Calculated properties

Compound  Space group  Theory  Remark  Result
melt-quenched amorphous antimony-tellurium-selenium (9 at.% Sb, 54 at.% Te and 37 at.% Se)  -  r2SCAN+rVV10  a learned potential made the glass; its conductivities tend to be high  minimum thermal conductivity κ_min at 300 K from the Cahill model 0.23 W m⁻¹ K⁻¹; high-temperature minimum thermal conductivity (Cahill model) 0.23 W m⁻¹ K⁻¹; longitudinal elastic wave speed 2.11 km s⁻¹; transverse sound velocity 1.14 km s⁻¹
Ta5Al2Sn  No. 69  r²SCAN  -  DOS(EF) 0.65 per eV per atom
ordered Lu2Sn0.5Si0.5S  No. 119  r²SCAN  -  formation energy -1.43 eV per atom
TaNbB  No. 63  r²SCAN  -  number of 5d electrons per tantalum atom in filled states 3.9; mean energy of the filled tantalum 5d states measured from the Fermi level -1.76 eV; number of 4d electrons per niobium atom in filled states 4.1; mean energy of the filled niobium 4d states measured from the Fermi level -2.50 eV; number of 2p electrons per boron atom in filled states 2.5; mean energy of the filled boron 2p states measured from the Fermi level -3.94 eV